[r2SCAN+U+rVV10] monoclinic Mn4SiO4(TeO3)Cl2 [No. 11]: elastic constant (C44) = 6.4 GPa, elastic constant (C55) = 28.0 GPa, elastic constant (C66) = 32.4 GPa, elastic constant (C15) = -8.6 GPa, elastic constant (C25) = -3.2 GPa, elastic constant (C35) = -4.2 GPa
[r2SCAN] rhombohedral Mn3Sn2Se2 [No. 166]: absorption of a small sphere in water (400 to 700 nm) = 17 μm²/μm³, absorption of a small sphere in water (700 to 1350 nm) = 6.9 μm²/μm³
[r2SCAN+U] trigonal Mn3Nb6O11 [No. 164], at a temperature of 300 K: frequency below which heat is carried (50%) = 65 cm-1, frequency below which heat is carried (90%) = 183 cm-1
[HSE06 + SOC] pyrochlore Y2Hf2O7 [Fd-3m], holes: highest power factor over relaxation time (300 K) = 25 ×10¹⁰ W/(m K² s), highest power factor over relaxation time (600 K) = 43 ×10¹⁰ W/(m K² s), highest power factor over relaxation time (900 K) = 46 ×10¹⁰ W/(m K² s)
[r2SCAN with HSE06 band edges] scheelite-type barium molybdate(VI), vacant Mo site (VMo), at the chemical potential limit most favorable to the defect: formation energy with Fermi level at valence band top (charge +3) = 0.60 eV, formation energy with Fermi level at valence band top (charge +2) = 0.54 eV, formation energy with Fermi level at valence band top (charge +1) = 1.96 eV, formation energy with Fermi level at valence band top (charge 0) = 5.08 eV, formation energy with Fermi level at valence band top (charge -1) = 8.64 eV
[SevenNet-l3i5+D3(BJ) (machine-learned potential)] Cu2ZnGeS3Te [Cm], +3% shear strain between [001] and [010]: lowest optical phonon at the zone centre (negative if imaginary) = 59.51 cm⁻¹
[r2SCAN+rVV10 with HSE06 band edges] MgGeAs2(100) (I-42d) with a Cu2SnTe3(010) (Imm2) overlayer (remark: this method failed a lab check: a barrier's change between two metals on one substrate): electron barrier = 1.05 eV, hole barrier = 0.46 eV
[HSE06] monoclinic BaAg2IrF8 [No. 10]: sizes of the largest moments within atomic spheres (Ir) = 0.54 μB